DFT results

Experimentally, Cu2SiSe3 (Cc) has a density of 5.237 g/cm³ (β, monoclinic, X-ray density). When Cu2SiSe3 (space group Cc) is calculated with HSE06 hybrid DFT, the calculated minimum vertical gap between the valence and conduction bands is 1.50 eV, the calculated band gap including spin-orbit coupling is 1.46 eV, the volumetric mass density is 5.16 g/cm³ and the decomposition energy (negative if stable) is -19 meV/atom.
When BiAgF4 (space group I4_1/amd) is calculated with HSE06 hybrid DFT, the calculated minimum vertical gap between the valence and conduction bands is 4.87 eV, the calculated band gap including spin-orbit coupling is 4.14 eV and the calculated spin-orbit-corrected direct band-gap energy is 4.21 eV.
We ran HSE06 hybrid DFT on CrPSe3 (space group P2_1/m) and found that its calculated minimum vertical gap between the valence and conduction bands is 1.06 eV.
When Bi3PbMg5Li3 (space group R3m) is calculated with HSE06 hybrid DFT, the calculated minimum vertical gap between the valence and conduction bands is 0.65 eV, the calculated band gap including spin-orbit coupling is 0.15 eV and the calculated spin-orbit-corrected direct band-gap energy is 0.15 eV.
We ran HSE06 hybrid DFT on KNi(SeO4)2 (space group P-1) and found that its calculated minimum vertical gap between the valence and conduction bands is 2.31 eV.
When GeWO4 (space group P2_1/c) is calculated with DFT (PBEsol), the calculated minimum vertical gap between the valence and conduction bands is 1.93 eV.
We ran r2SCAN+rVV10 on SnAlInO5 (space group P2/m) and found that its calculated minimum vertical gap between the valence and conduction bands is 2.74 eV.
When AuInZrTe3 (space group P21/m) is calculated with HSE06 hybrid DFT, the calculated minimum vertical gap between the valence and conduction bands is 0.40 eV, the calculated band gap including spin-orbit coupling is 0.21 eV and the calculated spin-orbit-corrected direct band-gap energy is 0.36 eV.
When HgBaS2 (space group Pmc2_1) (on the r2SCAN+rVV10 structure) is calculated with G0W0 from HSE06, the calculated minimum vertical gap between the valence and conduction bands is 2.48 eV.
We ran HSE06 hybrid DFT on Hg3As2Br2 (space group P-1) and found that its calculated minimum vertical gap between the valence and conduction bands is 1.87 eV, its calculated band gap including spin-orbit coupling is 1.46 eV and its calculated spin-orbit-corrected direct band-gap energy is 1.89 eV.
We ran r2SCAN+U+rVV10 on MnSb2H4F16 (space group P-1) and found that its calculated minimum vertical gap between the valence and conduction bands is 3.56 eV and its calculated band gap including spin-orbit coupling is 3.53 eV.
We ran HSE06 hybrid DFT on LaMo2O6 (space group P21) and found that its calculated minimum vertical gap between the valence and conduction bands is 1.83 eV.